DFT results

Task: estimate the PBE+U result for Ba₃MnO₉Ti₂ (P6₃/mmc, #194) (remark: another spin order may be lower).
Answer: net moment 3.0 μB/formula unit